compound; symmetry; theory; remark; result
Hg₄CBr₄; I4/mmm, #139; r²SCAN; -; "unit-cell volume 410.2 Å³; number of formula units Z 2"
Hf₂OsPdP₂; P-4m2, #115; GGA-PBEsol; -; "cell volume 105.2 Å³; number of atoms in the cell 6"
K₃Ba₆SbP₂O₃; C2/m, #12; r²SCAN; -; "cell volume V 871.3 Å³; number of formula units Z 2"
NaSc₂HfTaN₅; Cm, #8; r²SCAN; -; unit cell volume (Z = 2) 226.6 Å³
AlCoNiCu; Pmmm, #47; HSE03; doubtful; "cell volume 48.04 Å³; number of atoms in the cell 4"
Y₃FeO₆; Cmc2₁, #36; GGA-PBE; -; "volume of the conventional unit cell (40 atoms) 540.4 Å³; volume per atom 13.51 Å³"
AgPt3Cu2Al3; Pmm2; GGA-PBEsol; -; "cell volume 147.3 Å³; number of formula units Z 1; volume per atom 16.37 Å³"
Zn2ZrF8; C2/m; PET-MAD-S 1.6 (machine-learned potential); -; cell volume V (Z = 2) 279.8 Å³
Al5Sb3As2; Cm; r²SCAN; -; "unit-cell volume 533.4 Å³; number of formula units Z 2; volume per atom 26.67 Å³"
MgSn₂O₃; P3m1, #156; MACE-MPA-0 (machine-learned potential); doubtful: it relaxed to a cell whose proportions differ from the given one's by over 8%; volume of the conventional unit cell (12 atoms) 238.3 Å³
Sb₃GaS₄Te₂; Cm, #8; SOGGA; -; "cell volume V 603.0 Å³; number of formula units Z 2"
Ca₃SeSiC₂; Cmmm, #65; optB86b-vdW; -; "unit cell volume 347.7 Å³; number of formula units Z 2"
PtGeSe; Pca2₁, #29; r²SCANh; -; "unit cell volume 220.4 Å³; number of formula units Z 4"
Zr2WIn; P4/mmm; GGA-PBEsol; -; unit cell volume (4 atoms) 79.55 Å³
AuNi₅Sn₂; I4/mmm, #139; r²SCAN; -; unit cell volume (Z = 2) 217.2 Å³
Ag₂Cr₂O₇; C2/m, #12; GGA-PBEsol; -; "unit cell volume 309.4 Å³; number of formula units Z 2"
vacancy-ordered double perovskite Cs₂TiCl₆; -; r²SCAN+rVV10; -; conventional cell volume (Z = 4) 1045 Å³
CoMoF₆; R-3, #148; r²SCAN; not the ground state; unit cell volume (hexagonal axes, Z = 3) 318.4 Å³
Sr₃GeS₄; Pmn2₁, #31; HSE; -; "volume of the conventional unit cell 429.4 Å³; number of formula units Z 2"
B3 MgS; -; r²SCAN; -; unit-cell volume (Z = 4) 181.4 Å³
TaSSe; P6₃mc, #186; PBE+D3(BJ); -; "unit cell volume 117.9 Å³; number of formula units Z 2"
In₃Sb₂As; I-4m2, #119; r²SCAN; -; "unit-cell volume 395.0 Å³; number of atoms in the cell 12"
Ba₂RuTaO₆; P4/mmm, #123; MACE-MPA-0 (machine-learned potential); -; "volume of the unit cell 140.2 Å³; number of atoms in the cell 10"
delta1-MoN; -; PET-OMAD-S (machine-learned potential); -; unit cell volume (2 atoms) 19.79 Å³